TiTc(110)/AlSb(110) stack; r2SCAN+rVV10; minimum interfacial distance 2.51 angstrom; interfacial dipole 0.198 eV